First-principles data

| Formula | Symmetry | Method | Result |
|---|---|---|---|
| Pb7STe6 | #12 | r²SCAN | volume of the conventional unit cell 941.7 Å³; number of formula units Z 2 |
| CaIn2Si2 | P4mm | GGA-PBEsol | volume of the conventional unit cell 135.3 Å³; number of formula units Z 1 |
| InAlP2 | #115 | GGA-PBEsol | volume of the conventional unit cell 182.3 Å³; number of formula units Z 2; volume per atom 22.79 Å³ |
| double perovskite Pb2MgTeO6 | #225 | r²SCAN+rVV10 | volume of the conventional unit cell (40 atoms) 502.4 Å³; volume per atom 12.56 Å³ |
| SnPbGe2 | #8 | r²SCAN | volume of the conventional unit cell 241.6 Å³; number of formula units Z 2 |
| PbO | #63 | HSE06+D3 | volume of the conventional unit cell (Z = 4) 173.0 Å³; volume per atom 21.63 Å³ |
| Np(OH)2Cl | #11 | r²SCAN | volume of the conventional unit cell (Z = 2) 154.2 Å³ |
| CrRePt6 | P4/mmm | PET-OMat-S (machine-learned potential) | volume of the conventional unit cell 122.4 Å³; number of formula units Z 1 |
| Ca2ZnMnO5 | #36 | r²SCAN+U | volume of the conventional unit cell 418.3 Å³; number of formula units Z 4 |
| LiYO2 | P4/nmm | PET-OMat-S (machine-learned potential) | volume of the conventional unit cell 100.7 Å³; number of atoms in the cell 8 |
| PtSn4 | #68 | GGA-PBEsol | volume of the conventional unit cell 468.8 Å³; number of atoms in the cell 20; volume per atom 23.44 Å³ |
| Cd2Hg6S5Se3 | #156 | r²SCAN | volume of the conventional unit cell 436.4 Å³; number of formula units Z 1; volume per atom 27.28 Å³ |